Simulation summary

CsNaI2 (P4/mmm)
functional: PET-OMAD-S (machine-learned potential)
cell volume per atom: 47.0 Å³/atom

perovskite KMgF3 (Pm-3m)
functional: PET-OMAD-S (machine-learned potential)
incompressibility: 72 GPa
expt.: bulk modulus 75 GPa (cubic perovskite, adiabatic)